Compound	Space group	Functional	Result
LaGaTe2	#11	r²SCAN	unit cell volume 239.4 Å³; number of formula units Z 2
ScNbOs2	#225	r²SCAN	cell volume V (16 atoms) 257.8 Å³
chalcopyrite ZnGeP2	-	DFT-LDA	conventional cell volume (Z = 4) 306.4 Å³
VRu3	Pm-3m	PET-OMat-S (machine-learned potential)	volume of the conventional unit cell (Z = 1) 54.87 Å³
TaPd2	#71	r²SCAN	volume of the unit cell 93.24 Å³; number of atoms in the cell 6; volume per atom 15.54 Å³
NaLi2N3	P2/m	r²SCAN	cell volume V (Z = 2) 114.7 Å³
Ga3Al3N3As2P	#157	GGA-PBEsol	unit cell volume 193.3 Å³; number of atoms in the cell 12
CaInSCl	R3m	DFT-LDA	unit-cell volume (hexagonal axes) 307.4 Å³; number of atoms in the cell 12
MgIr4Al3	#123	r²SCAN	volume of the unit cell (8 atoms) 109.4 Å³; volume per atom 13.67 Å³
Zr4PtPd3Si2Ge2	#6	GGA-PBE	cell volume V 203.8 Å³; number of atoms in the cell 12; volume per atom 16.98 Å³
wurtzite CdSe	-	SevenNet-l3i5 (machine-learned potential)	unit cell volume 119.9 Å³; number of atoms in the cell 4; volume per atom 29.98 Å³
AgLuTe2	R-3m	GGA-PBEsol	unit-cell volume (hexagonal axes, 12 atoms) 323.5 Å³; volume per atom 26.96 Å³
Ti2As2TeSe	Imm2	PET-MAD-S 1.6 (machine-learned potential)	cell volume V 233.0 Å³; number of formula units Z 2; volume per atom 19.42 Å³
Ba3MnO5	I4/mcm	GGA-PBE	conventional cell volume (36 atoms) 634.3 Å³
ordered Sn1.5Si1.5N4	#5	HSE	unit cell volume (28 atoms) 335.5 Å³
RbZn2BO3Cl2	#155	SCAN	unit-cell volume (hexagonal axes, Z = 3) 580.3 Å³
ordered In0.625Ga0.375Te0.25Se0.75	#8	PET-OMAD-S+D3(BJ) (machine-learned potential)	conventional cell volume 862.8 Å³; number of atoms in the cell 32; volume per atom 26.96 Å³
La4PSe2S	I4/mmm	r2SCAN+D3(BJ)-ATM	unit cell volume (Z = 2) 436.1 Å³; volume per atom 27.25 Å³
matlockite-type BaFBr	P4/nmm	GGA-PBEsol	unit-cell volume 148.1 Å³; number of formula units Z 2
ZnInAlTe4	#82	HSEsol	conventional cell volume (14 atoms) 437.8 Å³
ordered Cs0.5Rb0.5MgBi	#99	r2SCAN+rVV10	volume of the unit cell 221.0 Å³; number of atoms in the cell 6; volume per atom 36.83 Å³
AuPd4	#166	PW91	unit cell volume (hexagonal axes) 238.1 Å³; number of atoms in the cell 15
AgCd2GaS4	#31	DFT-LDA	volume of the conventional unit cell (Z = 2) 352.5 Å³; volume per atom 22.03 Å³
Na2ZnI4	#4	GGA-PBE	unit cell volume 582.3 Å³; number of formula units Z 2
CdIn4I6	P4/mnc	r2SCAN+rVV10	unit cell volume (Z = 2) 781.7 Å³
LaNi2SbN	#63	r2SCAN+rVV10	conventional cell volume 322.1 Å³; number of formula units Z 4
TaMo2N3	Pmn21	GGA-PBE	conventional cell volume 125.0 Å³; number of formula units Z 2
Ag3TcBr7	#8	r2SCAN+rVV10	unit cell volume (Z = 2) 621.3 Å³; volume per atom 28.24 Å³
KLiMg3O4	#8	r²SCAN	volume of the conventional unit cell 221.2 Å³; number of formula units Z 2; volume per atom 12.29 Å³
LiBO2	#14	r²SCAN	unit cell volume 147.4 Å³; number of atoms in the cell 16; volume per atom 9.210 Å³
BaLiAgGeSe4	#82	PET-MAD-S 1.6+D3(BJ) (machine-learned potential)	cell volume 410.9 Å³; number of formula units Z 2; volume per atom 25.68 Å³
NdAl3C3	P63/mmc	r²SCAN	unit-cell volume (14 atoms) 184.2 Å³